Calculated properties

With r2SCAN+rVV10 with HSE06 band edges, we obtain for the cubic CuI(110)/MgSc₂S₄(110) interface a ΔEv (CuI relative to MgSc₂S₄) of 1.51 eV and a ΔEc (CuI relative to MgSc₂S₄) of 1.46 eV. With r2SCAN+rVV10 with HSE06 band edges, we obtain for the LaCuO₂(01-12)/Cu₂CdSiTe₄(001) interface a ΔEv (LaCuO₂ relative to Cu₂CdSiTe₄) of -1.46 eV and a ΔEc (LaCuO₂ relative to Cu₂CdSiTe₄) of 1.22 eV. Calculations on F-43m ZnS(100) on I41/a SrMoO4(001) with r2SCAN+rVV10 with HSE06 band edges yield a ΔEv (ZnS relative to SrMoO₄) of 2.89 eV and a ΔEc (ZnS relative to SrMoO₄) of 1.12 eV. Calculations on Cmc21 Ca3Ti2O7(100) on F-43m GaAs(100) with r2SCAN+rVV10 with HSE06 band edges yield a ΔEv (Ca₃Ti₂O₇ relative to GaAs) of -3.19 eV and a ΔEc (Ca₃Ti₂O₇ relative to GaAs) of -0.464 eV. Calculations on the MgSe₂(100)/ZnSe₂(100) interface with r2SCAN+rVV10 with HSE06 band edges yield a ΔEv (MgSe₂ relative to ZnSe₂) of -0.683 eV and a ΔEc (MgSe₂ relative to ZnSe₂) of 0.330 eV. Calculations on P-4m2 InGaAs2(100) [zincblende (110)] on P-4m2 InGaP2(112) [zincblende (110)], fit 4 with r2SCAN+rVV10 with dielectric-dependent hybrid r2SCAN band edges (remark: not checked against measurements) yield a ΔEv (InGaAs₂ relative to InGaP₂) of 0.55 eV and a ΔEc (InGaAs₂ relative to InGaP₂) of -0.76 eV. Calculations on the ThNiSn(100)/Ca₂Ge(100) interface with r2SCAN+rVV10 with HSE06 band edges yield a ΔEv (ThNiSn relative to Ca₂Ge) of -0.01 eV and a ΔEc (ThNiSn relative to Ca₂Ge) of -0.47 eV. Calculations on Fm-3m NaCl(100) on R-3m Ba3Nb2O8(01-12) with r2SCAN+rVV10 with HSE06 band edges yield a ΔEv (NaCl relative to Ba₃Nb₂O₈) of -0.127 eV and a ΔEc (NaCl relative to Ba₃Nb₂O₈) of 0.369 eV.